Sb2(SO4)3 (P21/c), 121Sb Mössbauer spectrum
functional: r2SCAN
average isomer shift relative to InSb: -9.12 mm/s